Simulation summary

| crystal | symmetry | method | result |
|---|---|---|---|
| TaP3 | No. 44 | r²SCAN | stiffness matrix element C11 195 GPa; stiffness matrix element C12 45.8 GPa; stiffness matrix element C13 123 GPa; stiffness matrix element C22 314 GPa; stiffness matrix element C23 81.4 GPa; stiffness matrix element C33 299 GPa |
| Ta3Mn8Zn | No. 156 | r²SCAN | stiffness matrix element C11 222 GPa; stiffness matrix element C12 24.6 GPa; stiffness matrix element C13 41.8 GPa; stiffness matrix element C33 264 GPa; stiffness matrix element C44 82.3 GPa; stiffness matrix element C14 4.0 GPa |
| ScHfMo4 | F-43m | r²SCAN | stiffness matrix element C11 253 GPa; stiffness matrix element C12 153 GPa; stiffness matrix element C44 71.1 GPa |
| CuCoF6 | No. 2 | r2SCAN+U | stiffness matrix element C24 27.9 GPa; stiffness matrix element C25 1.7 GPa; stiffness matrix element C26 -5.6 GPa; stiffness matrix element C34 -2.3 GPa; stiffness matrix element C35 1.7 GPa; stiffness matrix element C36 -2.5 GPa |